First-principles data

1. zinc blende SnGe: PET-OMat-S (machine-learned potential) cell volume 240.0 Å³, number of formula units Z 4, volume per atom 30.00 Å³
2. MnCoNi [I4mm]: MEAM (force field) cell volume 68.22 Å³, number of atoms in the cell 6
3. TaSe2 [P63/mmc]: optB88-vdW cell volume (6 atoms) 138.7 Å³, volume per atom 23.11 Å³
4. L12 Fe3Ga: GGA-PBEsol cell volume 47.35 Å³, number of atoms in the cell 4, volume per atom 11.84 Å³